{"formula": "rhombohedral HfTaInC", "sg": "No. 160", "xc": "r2SCAN", "net magnetic moment per formula unit [μB]": 0.00}
{"formula": "spinel MnFe2O4", "sg": "No. 227", "xc": "B3LYP", "net magnetic moment per formula unit [μB]": 5.00}
{"formula": "trigonal Zn2Os(CN)6", "sg": "No. 162", "xc": "r2SCAN", "net magnetic moment per formula unit [μB]": 0.00}
{"formula": "trigonal Sc2HCl2", "sg": "No. 164", "xc": "r2SCAN", "remark": "the magnetic order is undecided", "net magnetic moment per formula unit [μB]": 0.57}
{"formula": "Ruddlesden–Popper NaPrTiO4", "xc": "HSE06", "remark": "other calculations of this phase find no net moment", "net magnetic moment per formula unit [μB]": 2.00}
{"formula": "orthorhombic Yb2NiGe", "sg": "No. 38", "xc": "PBE", "net magnetic moment per formula unit [μB]": 0.00}
{"formula": "Ta3N2", "sg": "P63/mmc", "xc": "r2SCAN", "net magnetic moment per formula unit [μB]": 0.00}
{"formula": "cubic MoMn3Se4", "sg": "No. 215", "xc": "rSCAN", "remark": "doubtful; another spin order may be lower", "net magnetic moment per formula unit [μB]": 11.00}
{"formula": "cubic TiReFe4", "sg": "No. 216", "xc": "rSCAN", "remark": "another spin order may be lower", "net magnetic moment per formula unit [μB]": 10.29}
{"formula": "trigonal Mn2Co3Sn", "sg": "No. 164", "xc": "PBEsol", "remark": "another spin order may be lower", "net magnetic moment per formula unit [μB]": 9.0}
{"formula": "tetragonal TlBC4N4", "sg": "No. 88", "xc": "r2SCAN", "net magnetic moment per formula unit [μB]": 0.00}
{"formula": "Ta3Re", "sg": "Pm-3n", "xc": "r2SCAN", "net magnetic moment per formula unit [μB]": 0.00}
{"formula": "tetragonal Pt5TlP", "sg": "No. 123", "xc": "r2SCAN", "net magnetic moment per formula unit [μB]": 0.00}
{"formula": "tetragonal BaBeTe2", "sg": "No. 122", "xc": "r2SCAN+rVV10", "net magnetic moment per formula unit [μB]": 0.00}
{"formula": "tetragonal NiSi5P4", "sg": "No. 82", "xc": "r2SCAN+rVV10", "net magnetic moment per formula unit [μB]": 0.00}
{"formula": "tetragonal CsFeCrO4", "sg": "No. 82", "xc": "PBE", "net magnetic moment per formula unit [μB]": 3.00}